First-principles data

PET-MAD-S 1.6 (machine-learned potential) predicts that a neutral As monovacancy (next to 3 Mg and 1 Sn) in rhombohedral MgSnAs2 [R3m] (28-atom supercell, elemental reference states) has a defect formation energy of 1.17 eV.
DFT (LDA) predicts that a neutral N monovacancy (site 2 of 8) in monoclinic GeSi2N4 [Pm] (28-atom supercell, elemental reference states) has a defect formation energy of 4.71 eV.
PET-MAD-S 1.6 (machine-learned potential) predicts that a neutral Ti monovacancy (next to 3 Ti, 12 W and 1 Zr) in trigonal ordered Hf0.25Zr0.25Ti0.5W2 [P3m1] (36-atom supercell, elemental reference states) has a defect formation energy of 5.79 eV.
DFT (r2SCAN) gives a neutral Pb-on-Rh antisite defect in tetragonal RhPb2 [I4/mcm] (supercell of 24 atoms, under rhodium-rich conditions) (remark: doubtful: it includes the strain energy of another functional's geometry) a defect formation energy of 1.54 eV.
DFT-PBEsol gives a neutral Se-on-Sn antisite defect (next to 4 S and 2 Se) in monoclinic ordered ZrSnS2.5Se1.5 [Cm] (24-atom supercell, elemental reference states) a defect formation energy of 1.61 eV.
vdW-DF-cx predicts that a neutral Si monovacancy (next to 3 Hf and 3 Ti) in rhombohedral ordered Hf0.5Ti0.5NbSi2 [R3m] (32-atom supercell, elemental reference states) (remark: doubtful: it includes the strain energy of another functional's geometry) has a defect formation energy of 2.18 eV.
PET-OMat-S (machine-learned potential) gives a neutral S-on-Se antisite defect in orthorhombic ordered GeS0.5Se0.5 [Pmn21] (32-atom supercell, +2.4% in-plane biaxial strain, (010)-oriented in the ordered crystal's frame, pure-element reservoirs) (remark: doubtful: it includes the strain energy of another functional's geometry) a defect formation energy of -0.07 eV.
rev-vdW-DF2 predicts that a neutral Mo monovacancy in hexagonal ordered W0.5Mo0.5Te2 [P-6m2] (24-atom supercell, elemental reference states) has a defect formation energy of 3.05 eV.
RPBE predicts that a neutral H interstitial in M'-YTaO4 [P2/c] (24-atom cell, from the pure elements) (remark: doubtful: it includes the strain energy of another functional's geometry) has a defect formation energy of 2.51 eV.
DFT (r2SCAN) predicts that a neutral Ag vacancy in Ag2HfS3 [Cmce] (Ag-rich) has a defect formation energy of 0.35 eV.
r2SCAN+rVV10 gives a neutral Te monovacancy (3-fold site) in triclinic ordered Sb2Se1.5Te1.5 [P-1] (30-atom supercell, elemental reference states) (remark: doubtful: it includes the strain energy of another functional's geometry) a defect formation energy of 1.35 eV.
DFT (r2SCAN) predicts that a neutral Ag vacancy in AgY [Pm-3m] (32-atom cell, Y-rich) has a defect formation energy of 0.73 eV.
PET-MAD-S 1.6 (machine-learned potential) predicts that a neutral Si vacancy (site 2 of 2) in Pd6GeSi2 [P3] (27-atom cell, from the pure elements) has a defect formation energy of 2.30 eV.
PET-OMat-S (machine-learned potential) predicts that neutral N at an interstitial site in tetragonal Sc2BC2 [I4/mmm] (biaxially strained by -0.75% in the (001) plane, supercell of 25 atoms, pure-element chemical potentials) has a defect formation energy of 0.01 eV.
optB88-vdW gives a neutral P vacancy (8-fold site) in WP2 [C2/m] (36-atom cell, P-rich) (remark: doubtful: it includes the strain energy of another functional's geometry) a defect formation energy of 1.93 eV.
DFT-PBEsol predicts that neutral C at an interstitial site in cubic Au (gold) [Fm-3m] (27-atom supercell, elemental reference states) (remark: doubtful) has a defect formation energy of 4.24 eV.
MACE-MPA-0 (machine-learned potential) predicts that a neutral Pd-on-Lu antisite in LuPd3 [Pm-3m] (32-atom cell, Pd-rich) has a defect formation energy of 0.20 eV.
PET-OMat-S (machine-learned potential) gives neutral interstitial Te in monoclinic ordered Sn0.5Ge0.5Te [Pm] (24-atom supercell, elemental reference states) a defect formation energy of 1.93 eV.
PET-OMAD-S (machine-learned potential) gives a neutral Te-on-Si antisite defect in tetragonal HfSiTe (hafnium silicon telluride) [P4/nmm] (24-atom supercell, elemental reference states) (remark: doubtful: it includes the strain energy of another functional's geometry) a defect formation energy of 0.74 eV.
DFT-PBEsol predicts that a neutral O monovacancy (site 3 of 6) in monoclinic ordered Mg0.5Zn0.5O [Cm] (36-atom supercell, elemental reference states) has a defect formation energy of 4.33 eV.
r2SCAN+rVV10 gives a neutral S monovacancy in monoclinic Tl2HfS3 [P21/m] (S-rich conditions) a defect formation energy of 2.94 eV.
DFT-PBE gives a neutral C-on-Al antisite in antiperovskite Sc3AlC [Pm-3m] (40-atom cell, from the pure elements) a defect formation energy of 3.30 eV.
DFT (r2SCAN) predicts that a neutral Sn-on-Ge antisite defect (site 1 of 2) in monoclinic ordered Sn1.5GeSi0.5N4 [Pm] (28-atom supercell, elemental reference states) has a defect formation energy of 0.61 eV.
DFT (r2SCAN) gives a neutral In monovacancy (4-fold site) in trigonal In2CS [P3m1] (36-atom supercell, elemental reference states) (remark: doubtful: it includes the strain energy of another functional's geometry) a defect formation energy of 2.07 eV.